First-principles data

crystal; symmetry; system; method; remark; result
Au₄CaSi₂; #65; -; r2SCAN; -; "average Bader volume of Ca 13.3 Å³; average Bader volume of Au 21.9 Å³; average Bader volume of Si 14.5 Å³"
CaC₂; #2; started as P-1 (form 1); r2SCAN; doubtful: it includes the strain energy of another functional's geometry; structural energy difference relative to the I4/mmm form 0.23 meV per atom
CsCl-type TcTi; -; -; r2SCAN; -; "real relative permittivity (n² − k²) at 633 nm 7.6; dielectric loss factor ε″ at 633 nm wavelength 17"
VNbBaO₆; #143; -; r2SCAN; -; elastic stiffness C15 19.6 GPa